formula & space group & system & functional & remark & result \\
\hline
double perovskite Bi2FeCrO6 & - & - & HSE06 hybrid DFT & - & sizes of the largest moments within atomic spheres (Fe) 3.98 μB; sizes of the largest moments within atomic spheres (Cr) 2.38 μB; sizes of the largest moments within atomic spheres (O) 0.12 μB \\
CaNiP2O7 & P-1, triclinic & - & r2SCAN+U & - & field gradient Vzz (Ca) 3.68 ×10²¹ V/m²; field gradient's asymmetry (Ca) 0.23; quadrupole coupling size (Ca) 3.63 MHz; highest NQR line (Ca) 0.774 MHz; field gradient Vzz (Ni) 0.79 ×10²¹ V/m²; field gradient's asymmetry (Ni) 0.95 \\
Ba6SbI5 & C2/m, monoclinic & - & r2SCAN+rVV10 & - & electrons per atom (filled shells, Ba 5p) 6.0; band centre from the Fermi level (filled shells, Ba 5p) -15.13 eV; electrons per atom (filled shells, Sb 5s) 1.8; band centre from the Fermi level (filled shells, Sb 5s) -9.05 eV; electrons per atom (filled shells, Sb 5p) 4.9; band centre from the Fermi level (filled shells, Sb 5p) -2.30 eV \\
Mg2TeSe & R-3m, rhombohedral & - & r2SCAN meta-GGA & - & bulk over shear modulus 1.48; longitudinal sound speed 4.88 km/s; transverse sound speed 2.91 km/s; mean sound speed 3.22 km/s; Debye temperature 336 K; minimum lattice thermal conductivity 0.73 W/(m K) \\
Pt2AuZn6 & Immm, orthorhombic & - & r2SCAN meta-GGA & - & mean Bader basin volume (Pt) 23.5 Å³; mean Bader basin volume (Au) 24.2 Å³; mean Bader basin volume (Zn) 13.9 Å³ \\
Ca2MnWO6 & R3, rhombohedral & - & r2SCAN+U & - & magnetic moment 0.00 μB/atom \\
hexagonal FeGe & P6/mmm, hexagonal & - & revPBE & - & formation energy -0.10 eV/atom \\
Na2Cd3(P2O7)2 & P-1, triclinic & hole-type charge carriers & r2SCAN + spin-orbit coupling & The holes are so heavy that they may hop rather than move in bands, which the calculation assumes & Seebeck coefficient at 600 K (doping 1e+18 per cm³) 786 μV/K; Seebeck coefficient at 600 K (doping 1e+19 per cm³) 588 μV/K; Seebeck coefficient at 600 K (doping 1e+20 per cm³) 390 μV/K; Seebeck coefficient at 600 K (doping 1e+21 per cm³) 194 μV/K \\
Rb2K3US6 & C2/m, monoclinic & - & r2SCAN+rVV10 & - & states at Fermi level with spin-orbit coupling 0.64 per eV per atom \\
cubic AuZn(110) on bixbyite Dy2O3(110) & - & - & r2SCAN+rVV10 with HSE06 band edges & this method failed a lab check: a barrier's change between two metals on one substrate; 4f levels left out & electron barrier 1.90 eV; hole barrier 3.59 eV \\
Rh2CuAl4 & P4/mmm, tetragonal & - & r2SCAN meta-GGA & - & absorption of a small sphere in water (400 to 700 nm) 31 μm²/μm³; absorption of a small sphere in water (700 to 1350 nm) 2.0 μm²/μm³ \\
V2(OH)2BrCl & P3m1, trigonal & - & r2SCAN+U+rVV10 & - & mean Bader basin volume (V) 11.2 Å³; mean Bader basin volume (O) 15.3 Å³; mean Bader basin volume (H) 2.3 Å³; mean Bader basin volume (Br) 27.5 Å³; mean Bader basin volume (Cl) 24.5 Å³ \\
Sc6In2N & Fm-3m, cubic & (111) slab, 15.4 Å thick film & HISS & - & density of states within about 0.2 eV of the Fermi level 0.669 states/eV per atom \\
ZnIn2Ga & P4/mmm, tetragonal & - & r2SCAN meta-GGA & - & interband ε2 (0.5 eV) 175; interband ε2 (0.75 eV) 92; interband ε2 (1 eV) 64; interband ε2 (1.25 eV) 42; interband ε2 (1.5 eV) 28; interband ε2 (2 eV) 13 \\
LaMgRhSn2 & P4/nmm & - & r2SCAN meta-GGA & - & shear modulus 33.6 GPa; Young's modulus 88.0 GPa; Poisson ratio 0.31; density 6.90 g/cm³; hydrostatic bulk modulus 76.9 GPa; universal anisotropy index 0.18 \\
Y2AuZn & P4/mmm, tetragonal & - & r2SCAN meta-GGA & - & width of hyperbolic range 0.00 eV; mean interband ε2 from 800 to 2500 nm 33 \\
Sr2LaSnO & P4/mmm, tetragonal & - & r2SCAN+rVV10 & - & elastic constant (C11) 108 GPa; elastic constant (C12) 29.5 GPa; elastic constant (C13) 34.8 GPa; elastic constant (C33) 123 GPa; elastic constant (C44) 39.7 GPa; elastic constant (C66) 38.5 GPa \\
TiV2P & Cmcm & - & r2SCAN meta-GGA & - & absorption of a small sphere in water (400 to 700 nm) 11 μm²/μm³; absorption of a small sphere in water (700 to 1350 nm) 4.2 μm²/μm³ \\
HfZrAg & I4mm, tetragonal & - & HSE06 hybrid DFT & - & density of states within about 0.2 eV of the Fermi level 0.330 states/eV per atom; mean Fermi velocity 5.465 10⁵ m/s \\
GaSnO(BO3) & Pnma, orthorhombic & hole-type charge carriers & r2SCAN + spin-orbit coupling & - & highest power factor over relaxation time (300 K) 6.6 ×10¹⁰ W/(m K² s); highest power factor over relaxation time (600 K) 17 ×10¹⁰ W/(m K² s); highest power factor over relaxation time (900 K) 27 ×10¹⁰ W/(m K² s) \\
CsF & - & F vacancy (V_{F}) diffusion, rock-salt, q=+1 & CCSD(T) embedded in RPA+ & - & migration barrier (one hop, over the shortest distance, 4.25 Å) 0.52 eV \\
Nb3Sc2Zn & P4/mmm & on the lattice of Zr3Sc2Zn & HSE06 hybrid DFT & - & density of states within about 0.2 eV of the Fermi level 0.670 states/eV per atom \\
La2ZnN2 & I4/mmm, tetragonal & C incorporated on the N sublattice, 1 out of 10 & HSE12 & doubtful: the cells may differ in a second way, such as a distortion that only some of them made, so their differences needn't come from the stated change & density of states within about 0.4 eV of the Fermi level 0.183 states/eV per atom \\
Ti2VW & Fm-3m, cubic & - & r2SCAN, with independent particles & - & film's extinction coefficient k at 193 nm 2.35; film's refractive index n at 193 nm 0.76; thickness for an optical density of 3 at 193 nm 49 nm \\
Zr3NiAl2N & Fd-3m & - & r2SCAN meta-GGA & - & plasma frequency 1.66 eV; rms Fermi velocity 2.64 ×10⁵ m/s; resistivity times mean free path 49.3 ×10⁻¹⁶ Ω m² \\
GaIn3As2PSb & Cm & - & PET-OMat-S (machine-learned potential) & - & lowest optical phonon at the zone centre (negative if imaginary) 49.42 cm⁻¹ \\
Zr2SiN4 & P21/c, monoclinic & - & r2SCAN meta-GGA & - & formation energy -1.52 eV/atom \\
Fe0.56Co0.2B0.16P0.08 metallic glass & - & - & r2SCAN meta-GGA & a learned potential made the glass & harmonic heat capacity (100 K) 0.236 J/(g K); harmonic heat capacity (150 K) 0.336 J/(g K); harmonic heat capacity (200 K) 0.395 J/(g K); harmonic heat capacity (250 K) 0.432 J/(g K); harmonic heat capacity (300 K) 0.456 J/(g K); harmonic heat capacity (400 K) 0.484 J/(g K) \\
CsYFeS3 & P21/m, monoclinic & - & r2SCAN+rVV10 shifted to the HSE06 gap & - & refractive index at 589 nm (at 27° from a) 2.04; refractive index at 589 nm (at 47° from b) 2.31 \\
BaCaTe4 & P4/nbm, tetragonal & - & HSE06 + spin-orbit coupling & - & undoped conductivity over relaxation time (a, 600 K) 0.0063 ×10¹⁸ per Ω m s; undoped conductivity over relaxation time (a, 900 K) 0.16 ×10¹⁸ per Ω m s; undoped conductivity over relaxation time (c, 600 K) 0.00077 ×10¹⁸ per Ω m s; undoped conductivity over relaxation time (c, 900 K) 0.016 ×10¹⁸ per Ω m s \\
LaYIn2Se4 & P2/m, monoclinic & - & r2SCAN and r2SCAN+rVV10 & - & electronic permittivity 8.32; ionic permittivity 22.7; refractive index 2.88; birefringence 0.173; reflectance below the gap 0.235; electronic polarisability 40.1 Å³ per formula unit \\
BaRuO4 & P21/c, monoclinic & - & HSE06 hybrid DFT & - & calculated least direct gap 2.50 eV \\